First-principles data

- Sn2AuI7 in P-1, #2: GGA-PBEsol shear modulus (Hill average) 8.63 GPa, Young's modulus (Hill average) 21.63 GPa, highest zone-centre vibration of the computed cell 186.6 cm⁻¹, Poisson's ratio (Hill average) 0.253, longitudinal speed of sound in a polycrystal 2.090 km/s, transverse speed of sound in a polycrystal 1.201 km/s
- Hf6Pt7Al16 in Fm-3m: r²SCAN vibrational free energy (50 K) 40 meV/atom, vibrational free energy (100 K) 36 meV/atom, vibrational free energy (200 K) 20 meV/atom, vibrational free energy (298 K) -5 meV/atom, vibrational free energy (600 K) -126 meV/atom, vibrational free energy (1000 K) -344 meV/atom
- Sm2O2Te in I4/mmm, at 300 K: r²SCAN median speed (heat carriers along the best direction) 1.9 km/s, median lifetime (heat carriers along the best direction) 4.8 ps
- BaIn3Sn2 in P-3m1, #164: r2SCAN+rVV10 net moment 0.00 μB per atom
- YbBi2O4I in P4/mmm, #123: r²SCAN sizes of spin moments (with spin-orbit coupling, Yb) 0.83 μB
- calcium fluoride (CaF2) in Fm-3m, #225, fluorine–calcium divacancy (v_F–v_Ca): r²SCAN (remark: the host may rearrange around v_Ca–v_F(+1)) transition level above valence band (+1/0) 0.17 eV
- LiAl(IO3)4 in P-1, #2: r2SCAN+rVV10 field gradient Vzz (Li) 0.106 ×10²¹ V/m², field gradient's asymmetry (Li) 0.92, quadrupole coupling size (Li) 0.103 MHz, highest NQR line (Li) 0.058 MHz, field gradient Vzz (Al) -0.95 ×10²¹ V/m², field gradient's asymmetry (Al) 0.67
- Cu2CoF6 in C2/m, #12: r2SCAN+U energy above hull 70 meV/atom, density 4.60 g/cm³
- Bi3Te4 in R-3m, #166: vdW-DF-cx density 8.03 g/cm³, energy above competing phases 47 meV/atom, states at Fermi level 0.47 per eV per atom
- In5GaN6 in P3m1, #156: GGA-PBEsol lowest optical phonon at the zone centre (negative if imaginary) 47.65 cm⁻¹, mean lattice thermal conductivity at 300 K 51.52 W/(m K), lattice thermal conductivity across the c axis at 300 K 58.44 W/(m K), mean lattice thermal conductivity at 300 K with a single isotope of each element 52.27 W/(m K)
- CoGaGe in P4/nmm, #129: r²SCAN mean Bader basin volume (Co) 11.8 Å³, mean Bader basin volume (Ga) 13.9 Å³, mean Bader basin volume (Ge) 16.9 Å³
- Sr4BiO6 in R-3c: r²SCAN quadrupole coupling size (O) 3.44 MHz, highest NQR line (O) 1.02 MHz
- YScCu2Ga2 in P-3m1, #164, under 3 GPa: LDA density of states within about 0.2 eV of the Fermi level 0.498 states/eV per atom
- BaPd2Sb2 in P4/nmm: r²SCAN net moment 0.00 μB per atom
- Sr2Ni3PdSb4 in P-4m2: r²SCAN absorption of a small sphere in water (400 to 700 nm) 24 μm²/μm³, absorption of a small sphere in water (700 to 1350 nm) 8.0 μm²/μm³
- TiCuSi2 in P4/nmm, #129: r²SCAN permittivity at 633 nm (ε1) 1.8, permittivity at 633 nm (ε2) 26
- Ti3BTe in P2_1/m, #11: r²SCAN field gradient Vzz (B) 0.52 ×10²¹ V/m², field gradient's asymmetry (B) 0.24, quadrupole coupling size (B) 0.508 MHz, highest NQR line (B) 0.256 MHz, field gradient Vzz (Te) 10.5 ×10²¹ V/m², field gradient's asymmetry (Te) 0.74
- orthorhombic barium metaniobate in C222_1, #20, T = 300 K: r²SCAN frequency below which heat is carried (50%) 52 cm-1, frequency below which heat is carried (90%) 285 cm-1
- Ag5H2F12 in P2_1/c, #14: r²SCAN shear modulus 18 GPa, Young's modulus 48 GPa
- (110)-oriented BaAg2SiSe2Te2 surface in Fmm2, #42, 7.3 Å thick film: rMS-RPBEl surface ionization energy 5.15 eV
- magnesium boron nitride (Mg3BN3) in P6_3/m, #176: r²SCAN electron mass (in the ab plane) 0.31 m_e, electron mass (along c) 0.40 m_e
- La2RuAg in Fm-3m, #225, 99Ru nuclear gamma resonance (NGR) spectrum: r²SCAN isomer shift against Ru metal (Ru) 0.07 mm/s, quadrupole coupling (Ru) 0.00 mm/s
- K2LiBO3 in C2: r²SCAN isochoric specific heat at 298 K 0.872 J/(g K)
- TbRuB2 in Pnma, #62: r²SCAN reflectance (450 nm) 42 %, reflectance (550 nm) 51 %, reflectance (633 nm) 52 %, reflectance (650 nm) 52 %
- Cd2ZnS3 in Imm2, #44, antisite sulfur on the zinc sublattice (S_Zn): r2SCAN with HSE06 band edges transition level above valence band (+2/+1) 0.31 eV, transition level below conduction band (+2/+1) 2.05 eV, transition level above valence band (+1/0) 0.89 eV, transition level below conduction band (+1/0) 1.48 eV, transition level above valence band (0/-1) 1.82 eV, transition level below conduction band (0/-1) 0.55 eV
- BaPtSi3 in I4mm: PBEsol + spin-orbit coupling plasma energy (a) 4.7 eV, plasma energy (c) 3.6 eV
- ZnCu2O3 in Cmmm, #65: HSE density of states within about 0.2 eV of the Fermi level 0.270 states/eV per atom
- CdC2N2S2 in C2/c, #15: PET-OMAD-S (machine-learned potential) shear modulus (Hill average) 5.47 GPa, Young's modulus (Hill average) 13.85 GPa, Poisson's ratio (Hill average) 0.267, longitudinal speed of sound in a polycrystal 2.441 km/s, transverse speed of sound in a polycrystal 1.377 km/s, elastic Debye temperature 171.5 K
- CrNi3Rh12 in P4/mmm: r²SCAN states at the Fermi level per eV per atom of its element (Cr 3d) 0.68, states at the Fermi level per eV per atom of its element (Ni 3d) 0.73, states at the Fermi level per eV per atom of its element (Rh 4d) 0.90
- Fdd2 TiP2S6(110) on Fm-3m SrPo(100): r2SCAN+rVV10 work of separation 0.26 J/m², shortest distance across 3.18 Å, interface dipole 0.84 eV
- Zn(0001) on SiO2(0001) (quartz structure): r2SCAN+rVV10 (remark: this method failed a lab check: a work of adhesion's change between two substrates) work of separation 0.26 J/m², work of adhesion (at most twice the metal's surface energy) 0.26 J/m², contact angle 124 degrees
- Ti3MnPd2Al3 in P-62m: r²SCAN states at the Fermi level per eV per atom of its element (Ti 3d) 1.10, states at the Fermi level per eV per atom of its element (Mn 3d) 0.24, states at the Fermi level per eV per atom of its element (Pd 4d) 0.31, states at the Fermi level per eV per atom of its element (Al 3p) 0.34